Task: estimate the r2SCAN result for the (331) surface of Al2LiMn (space group Fm-3m).
Answer: specific surface energy 1.3 J m-2

Task: estimate the r²SCAN+U result for the (101) surface of F6FeMo (space group P4122) (remark: may be polar).
Answer: specific surface energy 0.5 J m-2